Computed values

Formula	Space group	Case	Theory	Result	experiment
C8H7BrO4	P2_1/c	-	r²SCAN+rVV10	E(VB) − E(VB−1) 0.00 eV	-
film of cubic ZrO2(110) on α-ZnAl2S4(110)	-	-	r²SCAN+rVV10	separation work 0.97 J m⁻²; shortest film–substrate distance 1.69 Å; interfacial dipole shift -0.29 eV	-
GaSeS (S content 50%)	P6_3/mmc	statistically disordered mixed crystal	r²SCAN+rVV10	⟨d_NN(Ga–Se)⟩ 2.45 Å; ⟨d_NN(Ga–S)⟩ 2.34 Å	-
Pb2CoTeO6	P-1	-	r²SCAN+U	Néel temperature 19 K; T_MF 34 K; Θ_CW -77 K; magnon bandwidth W 10 meV; max. magnon speed 6.2 km/s; lowest magnon propagation speed 1.1 km/s	Pb2CoTeO6 (hexagonal perovskite): Néel temperature = 16 K